## Ir2Al5 (P6_3/mmc)
r²SCAN results
conventional cell volume: 432.0 Å³
number of formula units Z: 4